crystal, symmetry, case, theory, result, experimental value
CrTiN2, R-3m, -, "r²SCAN, harmonic", r2SCAN ratio of the top to the bottom of the first phonon gap (1 if gapless) 1.2; r2SCAN zero-point vibrational energy 73.5 meV atom⁻¹; vibrational entropy S_vib at 298 K (r2SCAN) 60.4 J/(mol K); volumetric heat capacity at 298 K in the harmonic approximation (r2SCAN) 3.31 MJ/(m³·K), -
NiIr, I4_1/amd, -, PBEsol+DMFT, Sommerfeld coefficient 5.964 mJ/(mol K²), -
V2NiPt3, Cmmm, -, DFT-r2SCAN, ΔE_hull 60 meV atom⁻¹; atomization energy per atom 5.67 eV atom⁻¹; electronic DOS g(E_F) 0.92 per eV per atom; Sommerfeld constant without mass enhancement 13.02 mJ/(mol K²); theoretical density 14.82 g cm⁻³; ΔE_f with SOC -0.491 eV atom⁻¹, -
In5La6Sb, Immm, -, DFT-r2SCAN, ΔE_hull 83 meV atom⁻¹; atomization energy per atom 3.90 eV atom⁻¹; electronic DOS g(E_F) 0.71 per eV per atom; Sommerfeld constant without mass enhancement 19.9 mJ/(mol K²); theoretical density 6.90 g cm⁻³; ΔE_f with SOC -0.728 eV atom⁻¹, -
SnPt2Ca2, C2/c, -, DFT-r2SCAN, ΔE_hull 0.0 meV atom⁻¹; atomization energy per atom 4.78 eV atom⁻¹; electronic DOS g(E_F) 0.50 per eV per atom; Sommerfeld constant without mass enhancement 5.95 mJ/(mol K²); theoretical density 8.66 g cm⁻³; ΔE_f with SOC -0.997 eV atom⁻¹, -
Al2Si2O7, C2/c, -, "r²SCAN, harmonic", r2SCAN ratio of the top to the bottom of the first phonon gap (1 if gapless) 1.06; r2SCAN zero-point vibrational energy 100.2 meV atom⁻¹; vibrational entropy S_vib at 298 K (r2SCAN) 132 J/(mol K), Al2Si2O7 (metakaolinite): standard entropy = 32.8 cal/(mol K) (298 K)
La6GeAs5, C2/m, -, r²SCAN+rVV10, ΔE_hull 59 meV atom⁻¹; atomization energy per atom 5.36 eV atom⁻¹; electronic DOS g(E_F) 0.60 per eV per atom; Sommerfeld constant without mass enhancement 16.9 mJ/(mol K²); theoretical density 6.00 g cm⁻³, -
Rh2ScTmTe2, P-4m2, element: Te, "r²SCAN+rVV10, harmonic, at constant volume", C_V(298 K) from r2SCAN harmonic phonons 142.8 J/(mol K), -